thallium plutonium bromide Tl3Pu2Br8 (space group C2/m) by r2SCAN+rVV10 → V/N 36.1 Å³/atom
β-Ca3N2, at 600 kelvin by DFT (r2SCAN) → lattice heat conductivity 3.8 W/(m·K), isotopically pure lattice thermal conductivity 3.8 W/(m·K), lattice contribution to the thermal conductivity with 100 nm grains 3.1 W/(m·K), lattice contribution to the thermal diffusivity 1.7 mm²/s, isochoric heat capacity Cv 2.20 MJ/(m³ K), heat-capacity-weighted anharmonic linewidth-to-frequency ratio in percent 4.4
ScAl3(100)/InGaSb2(001) [zincblende (100)] by r2SCAN+rVV10 → closest atomic contact across the interface 2.67 angstrom, potential step due to the interface dipole -0.52 eV
nickel boride Ni2B (space group P63/mmc) by AM05 → lowest Γ-point phonon frequency excluding acoustic modes (imaginary reported as negative) 98.01 cm^-1
polar orthorhombic HfO2 (space group Pca21), vacancy–Al complex (Vac_O–Al_Hf) by hybrid DFT (HSE06) → binding energy of the complex for Fermi level in the middle of the gap (positive means attraction) 1.24 eV, binding energy of the complex for neutral pair from neutral constituents (positive means attraction) 3.72 eV
calcium indium oxide CaIn5O8 (space group F-43m) by DFT (r2SCAN) → Ca 3d PDOS at EF (states/eV/Ca atom) 0.012, In 5s PDOS at EF (states/eV/In atom) 0.096, In 5p PDOS at EF (states/eV/In atom) 0.044, O 2p PDOS at EF (states/eV/O atom) 0.050
a-Si0.708N0.292:H (11 at.% H, 2.630 g/cc) by r2SCAN+rVV10 (remark: a learned potential made the glass) → modulus of elasticity in tension 149.929 GPa, average CN 3.727, bond length (mean) 2.048 angstrom, formation energy -0.299 eV per atom, pressure 3.886 GPa
rubidium palladium selenide Rb2Pd3Se4 (space group Fddd), Rb on the Pd site (Rb_Pd), Wyckoff 8a (0.12, 0.12, 0.12), at the chemical potential limit that most favors the defect by r2SCAN+rVV10 with HSE06 band edges → defect formation energy at the valence band maximum (q = +1) 3.15 eV, defect formation energy at the valence band maximum (q = 0) 2.65 eV, defect formation energy at the valence band maximum (q = -1) 3.32 eV